Simulation summary

Calculations on tetragonal Pd$_{7}$CuP$_{2}$ (space group I4/mmm, tetragonal) with r2SCAN yield a volume of the unit cell (20 atoms) of 295.5 Å³.
Calculations on trigonal Mn(SO$_{4}$)$_{2}$ (space group P-3, trigonal) with r²SCAN+U+rVV10 yield a unit cell volume (Z = 1) of 127.7 Å³.